{"formula": "Np2H4S", "sg": "R-3m", "xc": "r²SCAN", "minimum Np–H interatomic distance [Å]": 2.23, "minimum H–S interatomic distance [Å]": 2.89}